DFT results

r2SCAN meta-GGA gives FeCo2AlC (P4/mmm) a formation energy of -0.06 eV/atom.